Sb2Ga2S5Se [C2] by PBEsol => harmonic average of the effective mass of holes over crystal directions 0.688 m₀, Voigt–Reuss–Hill shear modulus 14.30 GPa, modulus of elasticity (Hill average) 37.55 GPa, polycrystalline Poisson's ratio ν (Hill average) 0.313, v_L (polycrystal) 3.519 km s⁻¹